We ran r²SCAN+rVV10 on Na3LaPu2Te6 in C2/m and found that its main component Vzz of the EFG tensor at La is 2.14 ×10²¹ V/m², its EFG asymmetry parameter η at the La site is 0.02, its abs(CQ) for La is 10.6 MHz and its highest ν_NQR(La) is 2.28 MHz.